Simulation summary

With PBEsol, we obtain for NbWFe2Co8 (P-4m2) a lattice constant a of 4.588 Å, a lattice constant c of 12.99 Å, a density of 10.45 g/cm³, a mean distance to the nearest neighbour of 2.402 Å, a shortest distance from Co to its first shell of neighbours of 2.258 Å and a longest distance from Co to its first shell of neighbours of 2.329 Å.
With r2SCAN+U, we obtain for Ba3Cr2MoO9 (#194) (T/K = 600) a lattice thermal conductivity (a) of 3.1 W/(m K), a lattice thermal conductivity (b) of 3.1 W/(m K) and a lattice thermal conductivity (c) of 3.6 W/(m K).
With r²SCAN, we obtain for CuZn(SeO3)2 (#14) a bulk modulus of 64 GPa.
With WC, we obtain for ScRhZn3Cd (#160) (remark: doubtful: it includes the strain energy of another functional's geometry) an energy of mixing from ScRhZn4 and ScRhCd4 in the F-43m structure of 38.60 meV/atom.
Calculations on SrAl2GeO6 (C2/c) with r²SCAN yield an isochoric specific heat at 298 K of 0.562 J/(g K).
With r2SCAN with HSE06 band edges, we obtain for the V_Ca defect in ordered Sr0.5Ca0.5O (#141) a zero phonon line (electron capture at charge -1) of 3.70 eV, a relaxation energy (electron capture at charge -1) of 0.91 eV, a mean phonon energy (electron capture at charge -1) of 43 meV, a lower bound on the Huang Rhys factor (electron capture at charge -1) of 21.2, a classical barrier to nonradiative capture (electron capture at charge -1) of 2.13 eV and an emission peak if radiative (electron capture at charge -1) of 2.79 eV.
With r²SCAN, we obtain for Ca2NbPt4Ge3 (P-4m2) a colour CIELAB (L*) of 74, a colour CIELAB (a*) of 2, a colour CIELAB (b*) of -3 and a colour CIELAB (C*) of 4.
Calculations on C5H4O3N2 (#36) with r2SCAN+rVV10 (remark: elastically unstable) yield a density of 1.84 g/cm³.
With r2SCAN+rVV10, we obtain for LaSbS (#11) a shear modulus of 43 GPa and a Young's modulus of 108 GPa.
Calculations on the F_i defect in BaZrF6 (#67) (in the growth regime where the defect forms most readily) with r2SCAN with HSE06 band edges yield a formation energy with Fermi level at valence band top (charge +1) of 0.45 eV, a formation energy with Fermi level at valence band top (charge 0) of 1.66 eV and a formation energy with Fermi level at valence band top (charge -1) of 4.08 eV.
With r²SCAN, we obtain for Mg2CdZnSe3S (Cm) a hole mass (harmonic mean over directions) of 0.444 m_e, a highest zone-centre vibration of the computed cell of 329.7 cm⁻¹ and an energy of mixing from Mg2CdZnSe4 and Mg2CdZnS4 in the I-42m structure of 3.475 meV/atom.
Calculations on Ca3GeN3 (R-3) (at 300 K) with r²SCAN yield a median free path (heat carriers) of 50 nm, a median speed (heat carriers) of 3.7 km/s and a median lifetime (heat carriers) of 12 ps.